Simulation summary

Compound	Space group	Functional	ΔE relative to the CsCl-type structure [meV per atom]
CsCl (cesium chloride)	P63/mmc	PET-OMAD-S (machine-learned potential)	26.61